Computed values

## rhombohedral Na$_{2}$SnWO$_{6}$ (space group R-3)
PBEsol results
conventional cell volume (hexagonal axes): 353.3 Å³
number of atoms in the cell: 30
volume per atom: 11.78 Å³

## orthorhombic Ti$_{3}$Fe$_{3}$Ir$_{3}$In$_{2}$Ga (space group Imm2)
MACE-MPA-0 (machine-learned potential) results
conventional cell volume: 355.0 Å³
number of atoms in the cell: 24

## YbNiGa4 (space group Cmcm)
r²SCAN results
conventional cell volume: 398.6 Å³
number of atoms in the cell: 24

## monoclinic BiSb$_{3}$SeTe$_{5}$ (space group Cm)
PBE+D3(BJ) results
conventional cell volume (Z = 2): 624.5 Å³
volume per atom: 31.23 Å³

## NbNi6Al (space group Fm-3m)
r²SCAN results
conventional cell volume (32 atoms): 368.0 Å³
volume per atom: 11.50 Å³

## cubic ordered Cs$_{0.75}$K$_{0.25}$Au (space group Im-3m)
PET-OMAD-S+D3(BJ) (machine-learned potential) results
conventional cell volume (16 atoms): 497.8 Å³
volume per atom: 31.11 Å³

## tetragonal TiPd$_{2}$NiGe$_{2}$ (space group P-4m2)
PET-OMat-S (machine-learned potential) results
conventional cell volume (Z = 1): 91.59 Å³

## tetragonal YZnSi (space group I4$_{1}$md)
r2SCAN+D3(BJ)-ATM+SOC results
conventional cell volume: 232.5 Å³
number of atoms in the cell: 12

## monoclinic Hg$_{3}$ZnS$_{3}$Se (space group Pm)
PBEsol results
conventional cell volume: 197.3 Å³
number of atoms in the cell: 8

## Sc2Ti5B8C3 (space group P-3m1)
r2SCAN+rVV10 results
conventional cell volume: 171.2 Å³
number of atoms in the cell: 18

## tetragonal ZrCuSn$_{2}$ (space group P4/nmm)
PET-OMat-S (machine-learned potential) results
conventional cell volume (8 atoms): 163.0 Å³

## monoclinic Sr$_{2}$Pt$_{2}$Ga (space group C2/m)
PBEsol results
conventional cell volume (Z = 2): 230.3 Å³
volume per atom: 23.03 Å³

## ZrW2AlC2 (space group P63/mmc)
r²SCAN results
conventional cell volume (12 atoms): 157.0 Å³

## TaAsTe (space group P4/nmm)
PBEsol results
conventional cell volume (6 atoms): 129.6 Å³
volume per atom: 21.60 Å³

## RuB (space group P-6m2)
AM05 results
conventional cell volume: 19.68 Å³
number of atoms in the cell: 2

## cubic K$_{2}$AuSbCl$_{6}$ (space group Fm-3m)
PET-OMat-S (machine-learned potential) results
conventional cell volume (40 atoms): 1219 Å³